Simulation summary

| Formula | Symmetry | Theory | Result |
|---|---|---|---|
| rhombohedral intermetallic YCuZnAl | R3m | DFT (LDA) | cell volume (hexagonal axes) 208.6 Å³; number of atoms in the cell 12 |
| monoclinic Au₂CoGeO₄ | Pc | PBE+U | cell volume V (16 atoms) 251.7 Å³ |
| rhombohedral NaYSSe | R3m | DFT (r2SCAN) | volume of the conventional unit cell (hexagonal axes) 288.2 Å³; number of formula units Z 3 |
| hexagonal intermetallic YTi₃ | P6₃/mmc | r2SCAN+SOC | unit cell volume 166.0 Å³; number of atoms in the cell 8 |